Crystal  Space group  System  Functional  Density of states within about 0.4 eV of the Fermi level [states/eV per atom]
Hf₃In₄  P4/mbm, #127  Y incorporated on the Hf sublattice (Y_{Hf}) (10-fold site), substitution level 1/12  TM  0.657
cubic perovskite BaNbO3  Pm-3m  Si substituting for Nb, 1 in 7  DFT-PBEsol  0.234
Ni₃AuInBi  P3m1, #156  Pb incorporated on the In sublattice (Pb_{In}), substitution level 1/6  DFT-HSE06  0.342
RhCu₂Zn₅  C2/m, #12  -  DFT-r2SCAN  0.272